Simulation summary

| compound | space group | functional | photon energy at which an insulator's absorption reaches 5 per μm by DMFT [eV] | solar absorptance of an insulator's 200 nm film by DMFT [%] | absorption coefficient at 633 nm by DMFT [per μm] | reflectance at 633 nm by DMFT [%] |
|---|---|---|---|---|---|---|
| Cs2V5O13 | I4mm | r2SCAN+DMFT at 600 K with no U on the anions | 1.3 | 40 | 2.5 | 10 |